Computed values

Within r2SCAN+rVV10 with HSE06 band edges, Ni(111) on HfSiO4(100) (zircon structure) is found to have an electron barrier of 2.88 eV. amorphous Ta52Al48 oxide was studied in r2SCAN+rVV10 (remark: a learned potential made the glass), where its harmonic heat capacity (100 K) equals 0.142 J/(g K), its harmonic heat capacity (150 K) equals 0.220 J/(g K), its harmonic heat capacity (200 K) equals 0.286 J/(g K), its harmonic heat capacity (250 K) equals 0.337 J/(g K), its harmonic heat capacity (300 K) equals 0.377 J/(g K) and its harmonic heat capacity (400 K) equals 0.431 J/(g K). cubic Rh₂CdIn in Fm3̄m, #225 was studied in r²SCAN, where its electrons per atom (filled shells, Rh 4d) equals 8.6, its band centre from the Fermi level (filled shells, Rh 4d) equals -1.87 eV, its electrons per atom (filled shells, Cd 4d) equals 9.9, its band centre from the Fermi level (filled shells, Cd 4d) equals -8.72 eV, its electrons per atom (filled shells, In 5s) equals 1.2 and its band centre from the Fermi level (filled shells, In 5s) equals -6.23 eV. Within r²SCAN, orthorhombic BaCa₂Ga in Cmcm, #63 (remark: metallic, and in good metals electrons carry most of the heat) is found to have a bulk over shear modulus of 1.65, a longitudinal sound speed of 3.43 km/s, a transverse sound speed of 1.99 km/s, a mean sound speed of 2.21 km/s, a Debye temperature of 196 K and a minimum lattice thermal conductivity of 0.37 W/(m K). orthorhombic LiMoSiO₄ in Cmcm, #63 was studied in r2SCAN+U, where its energy above hull equals 0.0 meV/atom and its density equals 4.41 g/cm³. The hydrogen interstitial in monoclinic InNbO₄ in C2/m, #12 was studied in r2SCAN with HSE06 band edges (remark: further charges may be stable), where its emission width at 300 K (hole capture at charge 0) equals 0.62 eV. Within r²SCAN, rhombohedral BaNiRh₂ in R3̄m, #166 is found to have a formation energy of -0.1 eV per atom. CsKNbVN4 in Pmm2 (2 + 2 superlattice) was studied in SevenNet-0 (machine-learned potential), where its volume equals 20 Å³ per atom.